Calculated properties

Crystal & Symmetry & Theory & Cell volume (32 atoms) [Å³] \\
\hline
IrCo$_7$ & Fm$\bar{3}$m & GGA-PBEsol & 352.2 \\